First-principles data

Ag₂SiSnTe₄ [P1] was studied in PBEsol, where its first-shell Te bond distance (max.) equals 3.202 angstrom.

BiSbSeTe₂ [C2] (at a pressure of 1 GPa) was studied in PBEsol, where its first-shell Te bond distance (max.) equals 3.111 angstrom and its (V − V0)/V0 equals -3.535 %.